We ran r²SCAN+rVV10 on La4PTe3 (Cmmm, orthorhombic) and found that its real permittivity ε′ at 633 nm is 3.3 and its dielectric loss factor ε″ at 633 nm wavelength is 2.2.
We ran SG4 on AuCuBr6 (R-3, rhombohedral) and found that its lowest optical phonon frequency at Γ (imaginary shown as negative) is 36.57 1/cm.
We ran r2SCAN on La2Pt4InSb3 (P-4m2) and found that its calculated electronic band gap is 0.00 eV.
We ran r²SCAN+rVV10 on Ta3W2Sb (Pmm2, orthorhombic) and found that its calculated electronic band gap is 0.00 eV.
We ran r2SCAN on GeSi2As4 (I-42m, tetragonal) (T = 600 K) and found that its frequency ω at which the normalized cumulative κ_L of 100 nm grains reaches 50% is 72 1/cm and its frequency ω at which the normalized cumulative κ_L of 100 nm grains reaches 90% is 133 1/cm.
We ran r2SCAN on Fe5IrPt4 (Pmmm, orthorhombic) and found that its largest sphere-integrated spin magnetic moment is 3.35 μB.
We ran r²SCAN+rVV10 on C13H14CuN4O2S (P-1) and found that its calculated electronic band gap is 1.25 eV.
We ran r2SCAN on Mg3Rh2Au (Cmmm, orthorhombic) and found that its E_f is -0.58 eV per atom.
When C6H14Cl3N2NaO8 (P-1, triclinic) is calculated with r²SCAN+rVV10, the NN Na–O separation is 2.32 Å.
When the F vacancy (V_F) in SrSF (Cmce, orthorhombic) is calculated with HSE06, the transition level ε(+/-) measured from the VBM is 0.58 eV, the transition level ε(+/-) measured down from the CBM is 2.14 eV, the transition level ε(-/2-) measured from the VBM is 2.25 eV, the transition level ε(-/2-) measured down from the CBM is 0.47 eV, the transition level ε(2-/3-) measured from the VBM is 2.30 eV and the transition level ε(2-/3-) measured down from the CBM is 0.42 eV.
We ran r2SCAN on L12 FeNi3 (Pm-3m) and found that its reflectance at 450 nm is 65 %, its reflectance at 550 nm is 67 %, its reflectance at 633 nm is 70 % and its reflectance at 650 nm is 70 %.
When CaNiF4 (I4/mcm, tetragonal) is calculated with r²SCAN+U, the energy above hull (E_hull) is 87 meV per atom and the density ρ is 3.91 g/cc.
We ran HSE06 on Cl on Se's site next to interstitial H in zinc-blende ZnSe (F-43m) (remark: Cl_Se–H_i(+2) is lower with its parts further apart) and found that its metastable transition level ε(2+/+) measured from the VBM is 1.72 eV and its metastable transition level ε(2+/+) measured down from the CBM is 0.70 eV.
We ran HISS+SOC on the (110) surface of AgBiF4 (I41md) (10.8 Å film) (remark: doubtful: it includes the strain energy of another functional's geometry) and found that its surface energy σ is 0.14 J/m².
We ran PBEsol on Cd5SSe2Te2 (R3m, rhombohedral) and found that its lowest optical phonon frequency at Γ (imaginary shown as negative) is 36.09 1/cm.
We ran r2SCAN on YbSiO3 (Pm-3m, cubic) and found that its D(E_F) is 0.21 per eV per atom.
When BaCu2Zn3 (Cmcm, orthorhombic) is calculated with r2SCAN, the occupation n_5p per Ba atom is 6.0, the DOS-weighted average of E − E_F over occupied Ba 5p states is -13.85 eV, the occupation n_3d per Cu atom is 9.8, the DOS-weighted average of E − E_F over occupied Cu 3d states is -3.09 eV, the occupation n_3d per Zn atom is 10 and the DOS-weighted average of E − E_F over occupied Zn 3d states is -7.39 eV.
When Sr8Y (I4/mmm, tetragonal) is calculated with r2SCAN, the Y local moment is 0.68 μB.
When Tl2HgZnCl6 (C2/m, monoclinic) is calculated with r²SCAN+rVV10, the NN Zn–Cl separation is 2.39 Å, the NN Hg–Cl separation is 2.42 Å and the NN Tl–Cl separation is 3.17 Å.
We ran r²SCAN+rVV10 on Sr2MnHfSe5 (Cmc21) (at 300 K) and found that its lattice thermal conductivity κ_L is 1.1 W/mK, its isotope-pure lattice thermal conductivity (LTC) is 1.1 W/mK, its lattice thermal conductivity at a grain size of 100 nm is 0.88 W/mK, its lattice heat diffusivity is 0.71 mm²/s, its isochoric heat capacity Cv is 1.54 MJ/(m³ K) and its heat-capacity-weighted relative anharmonic linewidth (% of phonon frequency) is 2.6.
We ran r2SCAN on LaNi3Ga2 (P6/mmm, hexagonal) and found that its volume-specific absorption cross-section σ_abs/V of a small sphere in H₂O (400–700 nm) is 17 μm²/μm³ and its volume-specific absorption cross-section σ_abs/V of a small sphere in H₂O (700–1350 nm) is 4.4 μm²/μm³.
We ran HSE06 on K5AuO2Br2 (Pbam, orthorhombic) and found that its calculated E_g (direct) is 3.43 eV, its calculated energy gap including spin-orbit interaction is 3.35 eV and its calculated direct band gap with SOC is 3.38 eV.
When HfCu3Se2S2 (Cmm2) is calculated with PBEsol, the electronic density of states near the Fermi level (within about 0.4 eV) is 0.670 states/eV per atom, the isotropic shear modulus μ (Hill approximation) is 18.19 GPa, the E_Hill is 46.80 GPa, the maximum zone-centre vibrational frequency of the computational cell is 374.3 1/cm, the enthalpy of mixing ΔH_mix from the P-43m end members HfCu3S4 and HfCu3Se4 is -4.879 meV per atom and the Poisson's ratio (Hill) is 0.286.
When ZnAl2GeN4 (I-42m, tetragonal) is calculated with r2SCAN, the N c-axis RMS displacement at 298 K is 0.062 Å and the u_rms,⊥c(N, 298 K) is 0.060 Å.